At the r²SCAN level, RbK3Mo2O8 (P-3m1) shows a quadrupole coupling size (Mo) of 1.72 MHz and a highest NQR line (Mo) of 0.515 MHz. At the r²SCAN level, La7Co2Ga2 (Cmmm, #65) shows a quadrupole coupling size (Ga) of 21.6 MHz and a highest NQR line (Ga) of 12.0 MHz. According to r²SCAN, SrPdAl3 (Pnma, #62) has a quadrupole coupling size (Pd) of 45.0 MHz and a highest NQR line (Pd) of 13.3 MHz. According to r²SCAN, Pd2ZnIn4 (R-3m, #166) has a quadrupole coupling size (Zn) of 23.2 MHz and a highest NQR line (Zn) of 6.97 MHz.